DFT results

r²SCAN predicts that Pd$_4$Zr$_3$As$_4$ in I$\bar{4}$2m has a volume of the unit cell (22 atoms) of 446.0 Å³. GGA-PBE predicts that MgS in P6$_3$mc has a unit cell volume of 276.7 Å³ and a number of atoms in the cell of 12. GGA-PBEsol predicts that Zn$_4$MgO$_5$ in I$\bar{4}$m2 has a volume of the unit cell of 236.0 Å³ and a number of formula units Z of 2. r²SCAN gives CoLiH$_3$ in Pm$\bar{3}$m a cell volume V of 33.45 Å³ and a number of formula units Z of 1. GGA-PBEsol predicts that CsRbSiH6 in F-43m has a unit-cell volume (Z = 4) of 550.5 Å³. GGA-PBEsol gives Hf2AlN in R-3m a unit-cell volume (hexagonal axes) of 185.2 Å³, a number of atoms in the cell of 12 and a volume per atom of 15.43 Å³. r²SCAN gives Ni$_2$MoSi$_2$ in Pbcm a cell volume V of 240.4 Å³ and a number of formula units Z of 4. GGA-PBEsol predicts that Cr2GaC MAX phase in P63/mmc has a unit-cell volume of 86.08 Å³ and a number of formula units Z of 2. r2SCAN+SOC gives Zn$_6$Au$_3$CdRh$_2$ in I4mm a cell volume (Z = 2) of 361.5 Å³ and a volume per atom of 15.06 Å³. r²SCAN predicts that IrCoFe$_{14}$ in Cmmm has a cell volume (Z = 2) of 382.1 Å³ and a volume per atom of 11.94 Å³. r²SCAN gives Zr2(CN2)N2 in P21/c a unit cell volume of 164.2 Å³, a number of formula units Z of 2 and a volume per atom of 11.73 Å³. HSE gives ordered Cd$_{0.8}$Zn$_{0.2}$O in Cmc2$_1$ a cell volume V of 610.8 Å³ and a number of atoms in the cell of 40. r²SCAN predicts that VNa$_2$CsO$_4$ in I$\bar{4}$2m has a cell volume of 268.7 Å³ and a number of formula units Z of 2. r2SCAN+U predicts that V$_2$Li$_2$Si$_2$O$_9$ in Pbcn has a volume of the conventional unit cell (Z = 4) of 603.0 Å³. r²SCAN gives Ag$_2$AuSiSe$_4$ in I$\bar{4}$2m a cell volume (16 atoms) of 397.7 Å³. r²SCAN predicts that Al$_3$CuRu in I4mm has a volume of the unit cell (10 atoms) of 135.2 Å³. PET-OMat-S (machine-learned potential) gives Zn$_4$Sc$_3$Si$_4$ in Immm a unit cell volume of 364.1 Å³ and a number of atoms in the cell of 22. r²SCAN gives BiBAsO3(BO3) in P213 a unit cell volume (Z = 4) of 508.8 Å³. r2SCAN+rVV10 predicts that Sn$_2$Au$_2$Ca in I4/mmm has a unit-cell volume (Z = 2) of 243.2 Å³ and a volume per atom of 24.32 Å³. r²SCAN gives K4LiNb3O10 in P63mc a unit cell volume (36 atoms) of 580.0 Å³. r2SCAN+rVV10 predicts that AgC$_2$N$_2$H$_4$S in P$\bar{1}$ has a unit cell volume of 229.6 Å³ and a number of formula units Z of 2. r²SCAN gives NbTi in I4/mmm a unit-cell volume of 280.8 Å³ and a number of atoms in the cell of 16. PBE+D3(BJ) predicts that Janus SnSSe has a unit cell volume of 72.10 Å³ and a number of formula units Z of 1. r²SCAN gives La2GeSi3 in Imm2 a cell volume of 268.6 Å³ and a number of formula units Z of 2. HSE predicts that CdSn4S2Te3 in I4/mmm has a cell volume V of 576.5 Å³, a number of atoms in the cell of 20 and a volume per atom of 28.83 Å³. MACE-MPA-0+D3(BJ) (machine-learned potential) predicts that PtZrS$_4$ in C2/m has a unit-cell volume (48 atoms) of 985.1 Å³. r2SCAN+rVV10 predicts that PuPbTl$_2$Se$_4$ in P2/m has a unit cell volume (8 atoms) of 237.9 Å³. r²SCAN predicts that ScBO3 in C2/c has a unit cell volume (60 atoms) of 568.8 Å³ and a volume per atom of 9.480 Å³. GGA-PBEsol gives Cu$_5$Co$_2$ in R$\bar{3}$m a unit cell volume (hexagonal axes) of 232.2 Å³ and a number of atoms in the cell of 21. GGA-PBE predicts that Al$_2$GaB$_3$As$_6$ in Cm has a unit-cell volume of 442.3 Å³ and a number of atoms in the cell of 24. r2SCANh gives orthorhombic perovskite ZrBaS$_3$ a unit cell volume (20 atoms) of 501.2 Å³. r²SCAN predicts that FeYCa$_8$ in P$\bar{3}$m1 has a volume of the conventional unit cell (Z = 2) of 780.0 Å³ and a volume per atom of 39.00 Å³.